Computed values

LaNb(PO4)2(SO4) in Cc, monoclinic by r2SCAN -> principal component of the electric field gradient at the lanthanum site 20.1 ×10²¹ V/m², lanthanum electric field gradient (EFG) asymmetry parameter 0.47, abs(C_Q) for La 100 MHz, La NQR frequency ν_NQR (highest line) 21.0 MHz, principal component of the electric field gradient at the niobium site -8.48 ×10²¹ V/m², niobium electric field gradient (EFG) asymmetry parameter 0.44
Li4Al3Ge3O12Cl in P-43n by r2SCAN -> principal component of the electric field gradient at the lithium site 0.025 ×10²¹ V/m², lithium electric field gradient (EFG) asymmetry parameter 0.00, abs(C_Q) for Li 0.024 MHz, Li NQR frequency ν_NQR (highest line) 0.012 MHz, principal component of the electric field gradient at the aluminum site 0.00 ×10²¹ V/m², principal component of the electric field gradient at the germanium site 0.41 ×10²¹ V/m²
BaMn3As3 in P63/m, hexagonal by r2SCAN -> principal component of the electric field gradient at the barium site 3.28 ×10²¹ V/m², barium electric field gradient (EFG) asymmetry parameter 0.00, abs(C_Q) for Ba 18.7 MHz, Ba NQR frequency ν_NQR (highest line) 9.35 MHz, principal component of the electric field gradient at the manganese site 2.02 ×10²¹ V/m², manganese electric field gradient (EFG) asymmetry parameter 0.27
Y8CuIn3 in P63mc, hexagonal by r2SCAN -> principal component of the electric field gradient at the copper site 2.66 ×10²¹ V/m², copper electric field gradient (EFG) asymmetry parameter 0.05, abs(C_Q) for Cu 14.2 MHz, Cu NQR frequency ν_NQR (highest line) 7.09 MHz, principal component of the electric field gradient at the indium site -4.38 ×10²¹ V/m², indium electric field gradient (EFG) asymmetry parameter 0.80
LaBi2 in Cmmm, orthorhombic by r²SCAN+rVV10 -> principal component of the electric field gradient at the lanthanum site 2.67 ×10²¹ V/m², lanthanum electric field gradient (EFG) asymmetry parameter 0.22, abs(C_Q) for La 13.3 MHz, La NQR frequency ν_NQR (highest line) 2.84 MHz
Ca2MnVO7 in Cm, monoclinic by r²SCAN+U -> principal component of the electric field gradient at the calcium site 2.47 ×10²¹ V/m², calcium electric field gradient (EFG) asymmetry parameter 0.68, abs(C_Q) for Ca 2.43 MHz, Ca NQR frequency ν_NQR (highest line) 0.496 MHz, principal component of the electric field gradient at the manganese site 1.70 ×10²¹ V/m², manganese electric field gradient (EFG) asymmetry parameter 0.88
Mg3Ga2Sn in P4/mmm by r2SCAN -> principal component of the electric field gradient at the gallium site -3.15 ×10²¹ V/m², gallium electric field gradient (EFG) asymmetry parameter 0.00, abs(C_Q) for Ga 13.0 MHz, Ga NQR frequency ν_NQR (highest line) 6.50 MHz, principal component of the electric field gradient at the tin site -8.21 ×10²¹ V/m², tin electric field gradient (EFG) asymmetry parameter 0.00
Cr5CoIr6 in Immm, orthorhombic by r2SCAN -> principal component of the electric field gradient at the cobalt site 1.45 ×10²¹ V/m², cobalt electric field gradient (EFG) asymmetry parameter 0.87, abs(C_Q) for Co 14.8 MHz, Co NQR frequency ν_NQR (highest line) 2.91 MHz
Ta6FeIn in Pm-3 by r2SCAN -> principal component of the electric field gradient at the tantalum site 18.8 ×10²¹ V/m², tantalum electric field gradient (EFG) asymmetry parameter 1, abs(C_Q) for Ta 1440 MHz, Ta NQR frequency ν_NQR (highest line) 276 MHz, principal component of the electric field gradient at the iron site 0.00 ×10²¹ V/m², principal component of the electric field gradient at the indium site 0.00 ×10²¹ V/m²
Cu3Ag2Al8 in Cmmm, orthorhombic by r2SCAN -> principal component of the electric field gradient at the silver site 1.30 ×10²¹ V/m², silver electric field gradient (EFG) asymmetry parameter 0.38
Mg4RhIrSi2 in P-6m2, hexagonal by r2SCAN -> principal component of the electric field gradient at the rhodium site -1.44 ×10²¹ V/m², rhodium electric field gradient (EFG) asymmetry parameter 0.00
NaMnZrS3 in Cmcm by r2SCAN -> principal component of the electric field gradient at the sodium site 0.23 ×10²¹ V/m², sodium electric field gradient (EFG) asymmetry parameter 0.05, abs(C_Q) for Na 0.574 MHz, Na NQR frequency ν_NQR (highest line) 0.287 MHz, principal component of the electric field gradient at the manganese site -3.95 ×10²¹ V/m², manganese electric field gradient (EFG) asymmetry parameter 0.26